Calculated properties

Compound  Symmetry  System  Method  Remark  Surface energy per unit area [J m⁻²]
WZnN2(01-14) slab  #156  -  DFT (r2SCAN)  may be polar  2.14
AcLi3As2(01-13) slab  #164  -  DFT (r2SCAN)  -  0.68
LaNi2Al5  Immm  (103) surface, ending in Ni over LaAl5  DFT (r2SCAN)  -  1.44
AlMoWTa(121) slab  #47  -  DFT (r2SCAN)  -  2.93
RuSc3C4(112) slab  #71  -  DFT (PBEsol)  -  1.78
Bi2TlHg2(102) slab  #139  -  r2SCAN+rVV10  -  0.42
Al2InAu6(112) slab  #139  -  r2SCAN+rVV10  -  0.95
InBF4(001) slab  #62  -  DFT (r2SCAN)  -  0.09
OsMnTi2(110) slab  #225  -  DFT (r2SCAN)  -  2.36
TiMoN2  Pmmn  (011) surface, ending in Ti over 2 N  DFT (r2SCAN)  -  2.51
Ga2CuPt2Tb(130) slab  #65  -  DFT (r2SCAN)  -  1.36
Ga2BeO4(100) slab  #62  -  DFT (r2SCAN)  -  0.79